Within GGA-PBEsol, Ba$_2$Zr$_3$O$_8$ in No. 12 is found to have an average electron effective mass of 1.40 m0.
Within r²SCAN, Sr3NiSn3 in C2/m is found to have a Ni–Sn nearest-neighbor distance of 2.66 Å, a first-neighbor distance r(Sn–Sn) of 2.95 Å and a Sr–Sn nearest-neighbor distance of 3.29 Å.